First-principles data

At the r2SCAN+U level, MgInCrO4 (space group P4122) shows a vibrational entropy at 50 K of 4.9 J/(mol K), a vibrational entropy at 100 K of 21.7 J/(mol K), a vibrational entropy at 200 K of 69.3 J/(mol K), a vibrational entropy at 298 K of 114.8 J/(mol K), a vibrational entropy at 600 K of 217.7 J/(mol K) and a vibrational entropy at 1000 K of 302.4 J/(mol K).

At the r2SCAN+U level, Ni(VO)2(PO4)2 (space group P2_1/c) shows a vibrational entropy at 50 K of 9 J/(mol K), a vibrational entropy at 100 K of 45 J/(mol K), a vibrational entropy at 200 K of 138 J/(mol K), a vibrational entropy at 298 K of 225 J/(mol K), a vibrational entropy at 600 K of 428 J/(mol K) and a vibrational entropy at 1000 K of 602 J/(mol K).

According to DFT (r2SCAN), ZnGaAlF6 (space group P312) has a vibrational entropy at 50 K of 33.3 J/(mol K), a vibrational entropy at 100 K of 81.9 J/(mol K), a vibrational entropy at 200 K of 170.1 J/(mol K), a vibrational entropy at 298 K of 238.5 J/(mol K), a vibrational entropy at 600 K of 379.8 J/(mol K) and a vibrational entropy at 1000 K of 491.4 J/(mol K).

At the DFT (r2SCAN) level, Na3MoO4Cl (space group P4/nmm) shows a vibrational entropy at 50 K of 19.8 J/(mol K), a vibrational entropy at 100 K of 72.0 J/(mol K), a vibrational entropy at 200 K of 166.5 J/(mol K), a vibrational entropy at 298 K of 235.8 J/(mol K), a vibrational entropy at 600 K of 375.3 J/(mol K) and a vibrational entropy at 1000 K of 485.1 J/(mol K).